RbLaSe₂ [P6₃/mmc] by r2SCAN+rVV10 -> conduction-band effective mass 0.69 m0
NbAsO4 [Pna21] by DFT-r2SCAN -> rigidity modulus 42.5 GPa, elastic modulus 105 GPa, Poisson's ratio 0.23, density 4.78 g/cm³, bulk modulus (K) 64.5 GPa, universal anisotropy 0.68
ordered Cs₀.₅Li₀.₅F [C2/c] by DFT-r2SCAN (remark: without LO-TO splitting) -> highest optical phonon frequency at Γ 584 1/cm
KBa₂SrCrTiRu₂O₁₂ [Cmme] by DFT-r2SCAN -> calculated E_g 0.7 eV
YPSe₃S [P-1], interstitial Y by r2SCAN+rVV10 with HSE06 band edges (remark: further charges may be stable) -> trap level E_t − E_v (+3/+1) 0.66 eV, trap depth E_c − E_t (+3/+1) 1.49 eV, trap level E_t − E_v (+1/0) 1.81 eV, donor ionization energy (+1/0) 0.34 eV
Y₂Ru₃Si [R-3m] by DFT-r2SCAN -> calculated E_g 0.0 eV
SrCrThN4 [P21/m] by DFT-r2SCAN -> volume 16 Å^3/atom
C₂H₁₀Li₂N₂O₈S₂ [C2/c], hole-type charge carriers by r2SCAN with spin–orbit coupling (remark: The holes are so heavy that they may hop rather than move in bands, which the calculation assumes) -> peak τ-scaled power factor σS²/τ at room temperature 5.3 ×10¹⁰ W/(m K² s), peak τ-scaled power factor σS²/τ at 600 K 6.3 ×10¹⁰ W/(m K² s), peak τ-scaled power factor σS²/τ at 900 K 6.2 ×10¹⁰ W/(m K² s)
C14H8O2 [P21/c], at 1.5 GPa by r2SCAN+D3(BJ) -> calculated E_g 2.1 eV
BaNi₂In₅ [Immm] by DFT-r2SCAN -> R at λ = 450 nm 55 %, R at λ = 550 nm 50 %, R at λ = 633 nm 54 %, R at λ = 650 nm 56 %
Ba2Au3In4Sb [P-4m2] by DFT-r2SCAN -> interband contribution to ε_2 at 3 eV 12, interband contribution to ε_2 at 5 eV 5.7
OsOBr2 [Immm] by r2SCAN+rVV10 -> maximum local spin magnetic moment μ_spin within a sphere 0.34 μ_B
C₁₀H₂₂Cl₄N₂Pd [P2₁/c] by DFT-HSE06 -> calculated E_g 3.6 eV
Rb₂Cu₃F₈ [C2/m] by DFT-HSE06 -> calculated E_g 4.5 eV
karrooite (magnesium dititanate) [Cmcm], conduction-band electrons by r2SCAN with spin–orbit coupling -> Seebeck coefficient (1e+18 cm⁻³ doping, 900 K) -770 uV/K, Seebeck coefficient (1e+19 cm⁻³ doping, 900 K) -572 uV/K, Seebeck coefficient (1e+20 cm⁻³ doping, 900 K) -374 uV/K, Seebeck coefficient (1e+21 cm⁻³ doping, 900 K) -177 uV/K
amorphous W57Ti35Zn8 by DFT-r2SCAN (remark: a learned potential made the glass; some cells are partly ordered) -> density 12.8 g/cm³
ZrMoAl₆ [P4/mmm] by DFT-r2SCAN -> average imaginary part of the interband relative permittivity (800–2500 nm) 19
Ca₂ZnBiN [P4/mmm] by DFT-r2SCAN -> formation enthalpy -0.8 eV atom⁻¹
Gd(NH₃)Br₃ [P-1] by r2SCAN+rVV10 -> net magnetization 0.0 Bohr magnetons per atom
KMgPO4·6H2O [Pmn21] by r2SCAN+rVV10 -> O 2p orbital occupancy per atom 5.1, occupied O 2p band centre relative to the VBM -3.03 eV
SrP [P-62m], S on the P site (site 1 of 2), 1-in-18 replacement by MACE-MPA-0 (machine-learned potential) -> ΔE_sub -0.9 eV
Im-3m Fe(100) on F-43m HfPdSn(100) by r2SCAN+rVV10 -> shortest interatomic distance across the interface 2.58 Å, interface dipole potential step ΔV -0.323 eV
ordered Rb₀.₅Li₀.₅NH₂SO₃ [P-1] by DFT-r2SCAN -> elastic stiffness constant C24 -2.5 GPa, elastic stiffness constant C25 -0.8 GPa, elastic stiffness constant C26 -2.5 GPa, elastic stiffness constant C34 -0.4 GPa, elastic stiffness constant C35 -4.1 GPa, elastic stiffness constant C36 -1.5 GPa
MnTa₄Se₈ [F-43m] by DFT-r2SCAN -> net magnetization 0.0 Bohr magnetons per atom